DFT results

crystal, symmetry, system, theory, remark, result, measured
Sr4Zr4O11, Pm, -, DFT (r2SCAN), -, phonon entropy S_ph(50 K) 34 J/(mol K); phonon entropy S_ph(100 K) 129 J/(mol K); phonon entropy S_ph(200 K) 315 J/(mol K); phonon entropy S_ph(298 K) 462 J/(mol K); phonon entropy S_ph(600 K) 760 J/(mol K); phonon entropy S_ph(1000 K) 996 J/(mol K), -
Pd2Ni, I4/mmm, "(001) surface, 5.4 Å film", PBEsol+DMFT, -, coefficient of the T-linear term in the electronic heat capacity 42.66 mJ/(mol K²), -
MgZr2N, R3m, -, DFT (r2SCAN), -, E_hull 74 meV per atom; crystal binding energy relative to isolated atoms 5.43 eV atom⁻¹; DOS at the Fermi level 0.56 per eV per atom; band-structure Sommerfeld coefficient γ_band 5.32 mJ/(mol K²); D_calc 5.05 g/cc, -
Ir1 Ru1 Sc2, P4/mmm, -, DFT (r2SCAN), -, entropy at 298.15 K 123.20 J/(mol K), -
Pd3 Sc4, R-3m, -, DFT (r2SCAN), -, E_hull 63 meV per atom; crystal binding energy relative to isolated atoms 4.80 eV atom⁻¹; DOS at the Fermi level 0.71 per eV per atom; band-structure Sommerfeld coefficient γ_band 11.76 mJ/(mol K²); D_calc 6.00 g/cc, -
Ga6 Ir5 Rh1, Cmmm, -, DFT (r2SCAN), -, E_hull 7 meV per atom; crystal binding energy relative to isolated atoms 5.32 eV atom⁻¹; DOS at the Fermi level 0.32 per eV per atom; band-structure Sommerfeld coefficient γ_band 9.0 mJ/(mol K²); D_calc 14.86 g/cc; formation energy with SOC -0.458 eV atom⁻¹, -
Au2 Hf1 Mg1, P4/mmm, -, DFT (r2SCAN), -, E_hull 52 meV per atom; crystal binding energy relative to isolated atoms 4.27 eV atom⁻¹; DOS at the Fermi level 0.48 per eV per atom; band-structure Sommerfeld coefficient γ_band 4.52 mJ/(mol K²); D_calc 13.45 g/cc; formation energy with SOC -0.567 eV atom⁻¹, -
Cu6 Hf1 Zn6, Immm, -, DFT (r2SCAN), -, E_hull 24 meV per atom; crystal binding energy relative to isolated atoms 3.09 eV atom⁻¹; DOS at the Fermi level 0.43 per eV per atom; band-structure Sommerfeld coefficient γ_band 13.1 mJ/(mol K²); D_calc 9.12 g/cc; formation energy with SOC -0.127 eV atom⁻¹, -
Mg1 Pd2 Sc3, P4/mmm, -, PBEsol+DMFT, -, coefficient of the T-linear term in the electronic heat capacity 9.198 mJ/(mol K²), -
ZrV2Mn, P4/mmm, -, PBEsol+DMFT, -, coefficient of the T-linear term in the electronic heat capacity 12.300 mJ/(mol K²), -
Ag5 Ba2 La1 S6, C2/m, -, DFT (r2SCAN), -, phonon entropy S_ph(50 K) 99 J/(mol K); phonon entropy S_ph(100 K) 239 J/(mol K); phonon entropy S_ph(200 K) 438 J/(mol K); phonon entropy S_ph(298 K) 568 J/(mol K); phonon entropy S_ph(600 K) 806 J/(mol K); phonon entropy S_ph(1000 K) 983 J/(mol K), -
Al3 Hf3 Pd2, P-62m, -3% uniaxial strain along [1-100], PBEsol+DMFT, -, coefficient of the T-linear term in the electronic heat capacity 10.848 mJ/(mol K²), -
Al2 Mg1, P63/mmc, -, DFT (r2SCAN), -, E_hull 0.0 meV per atom; crystal binding energy relative to isolated atoms 2.98 eV atom⁻¹; DOS at the Fermi level 0.35 per eV per atom; band-structure Sommerfeld coefficient γ_band 2.49 mJ/(mol K²); D_calc 2.36 g/cc, -
Cu5Sn4 with 7/15 of the Cu sublattice occupied by Ag, -, -, DFT (r2SCAN), -, ΔV/V on formation from the elements -1.99 %; ΔH_f 0.0131 eV/atom; energy relative to competing phases 0.049 eV/atom, -
Fe1 Ta2 V1(110) surface, P4/mmm, 4.3 Å film, PBEsol+DMFT, -, coefficient of the T-linear term in the electronic heat capacity 19.388 mJ/(mol K²), -
Li1 Pd1, P-6m2, -, DFT (r2SCAN), -, phonon entropy S_ph(50 K) 5.2 J/(mol K); phonon entropy S_ph(100 K) 17.2 J/(mol K); phonon entropy S_ph(200 K) 39.4 J/(mol K); phonon entropy S_ph(298 K) 56.0 J/(mol K); phonon entropy S_ph(600 K) 88.6 J/(mol K); phonon entropy S_ph(1000 K) 113.6 J/(mol K), -
Cu1 F4 Li1, P21/c, -, DFT (r2SCAN), -, molar heat capacity at constant volume at 50 K 23.4 J/(mol K); molar heat capacity at constant volume at 100 K 58.8 J/(mol K); molar heat capacity at constant volume at 200 K 101.4 J/(mol K); molar heat capacity at constant volume at 298 K 121.8 J/(mol K); molar heat capacity at constant volume at 600 K 141.6 J/(mol K); molar heat capacity at constant volume at 1000 K 146.4 J/(mol K), -
Co1 Rh1 Te6 Zr1, Cm, -, "PET-MAD, harmonic, at constant volume, on a structure that the potential relaxed and DFT didn't", -, harmonic heat capacity at 298 K by a learned potential 216.0 J/(mol K), -
cubic MgTi2O4, -, -1.2% uniaxial strain along [111], PBEsol+DMFT, -, coefficient of the T-linear term in the electronic heat capacity 23.170 mJ/(mol K²), -
Cu1 O3 Sr2, Immm, -, PBEsol+DMFT, -, coefficient of the T-linear term in the electronic heat capacity 2.736 mJ/(mol K²), -
Al2 Ge1 Ti1, I4/mmm, -, DFT (r2SCAN), -, E_hull 25 meV per atom; crystal binding energy relative to isolated atoms 4.32 eV atom⁻¹; DOS at the Fermi level 0.44 per eV per atom; band-structure Sommerfeld coefficient γ_band 4.20 mJ/(mol K²); D_calc 4.67 g/cc, -
Ca8 Mg1 Pd2, C2/m, -, DFT (r2SCAN), -, E_hull 50 meV per atom; crystal binding energy relative to isolated atoms 2.69 eV atom⁻¹; DOS at the Fermi level 0.83 per eV per atom; band-structure Sommerfeld coefficient γ_band 21.6 mJ/(mol K²); D_calc 2.57 g/cc, -
Co2 Mo1 Ni1, I-4m2, -, PBEsol+DMFT, -, coefficient of the T-linear term in the electronic heat capacity 20.312 mJ/(mol K²), -
Ni1 Se6 Ta2, C2/m, at 2 GPa, PBEsol+DMFT, -, coefficient of the T-linear term in the electronic heat capacity 4.284 mJ/(mol K²), -
cerussite (PbCO3), Pnma, -, DFT (r2SCAN), -, molar heat capacity at constant volume at 50 K 31.5 J/(mol K); molar heat capacity at constant volume at 100 K 55.0 J/(mol K); molar heat capacity at constant volume at 200 K 72.5 J/(mol K); molar heat capacity at constant volume at 298 K 83.5 J/(mol K); molar heat capacity at constant volume at 600 K 105.0 J/(mol K); molar heat capacity at constant volume at 1000 K 116.0 J/(mol K), heat capacity = 20.8 cal/(mol K) (298 K)
Sb1 Te2 Ti2, R-3m, "2D slab, 1 layer", PBEsol+DMFT, -, coefficient of the T-linear term in the electronic heat capacity 9.280 mJ/(mol K²), -
orthorhombic MnAl6, -, -2.4% uniaxial strain along [010], PBEsol+DMFT, -, coefficient of the T-linear term in the electronic heat capacity 5.621 mJ/(mol K²), -
B2 La3 N3 Ni2, I4/mmm, -, DFT (r2SCAN), -, molar heat capacity at constant volume at 50 K 40 J/(mol K); molar heat capacity at constant volume at 100 K 105 J/(mol K); molar heat capacity at constant volume at 200 K 176 J/(mol K); molar heat capacity at constant volume at 298 K 206 J/(mol K); molar heat capacity at constant volume at 600 K 235 J/(mol K); molar heat capacity at constant volume at 1000 K 244 J/(mol K), -
Fe3 In1 Sn2, Cmmm, -, PBEsol+DMFT, not the ground state, coefficient of the T-linear term in the electronic heat capacity 215.52 mJ/(mol K²), -
As1 Ge3 Rh4, Pm, -, DFT (r2SCAN), -, E_hull 0.0 meV per atom; crystal binding energy relative to isolated atoms 5.12 eV atom⁻¹; DOS at the Fermi level 0.27 per eV per atom; band-structure Sommerfeld coefficient γ_band 5.12 mJ/(mol K²); D_calc 9.61 g/cc, -
B2 Mn5 Si1, I4/mcm, -, DFT (r2SCAN), -, E_hull 12 meV per atom; crystal binding energy relative to isolated atoms 4.50 eV atom⁻¹; DOS at the Fermi level 0.52 per eV per atom; band-structure Sommerfeld coefficient γ_band 9.84 mJ/(mol K²); D_calc 6.65 g/cc, -
Ga1 La3 O6, Cmc21, -, first-order quasi-harmonic phonons in HSE06 (with r2SCAN's k-mesh correction), -, Reuss bulk modulus B_R at 300 K (HSE06) 114.8 GPa; mean linear thermal expansion coefficient from 300 to 1000 K calculated with HSE06 10.9 ppm/°C; orientationally averaged CLTE at T = 300 K calculated with HSE06 10.0 ppm/°C; HSE06-calculated mean Grüneisen constant at 300 K 1.63; isobaric molar heat capacity at 300 K using the HSE06 hybrid functional 210 J/(mol K); (∂P/∂T)_V at 300 K (HSE06) 3.53 MPa/K, -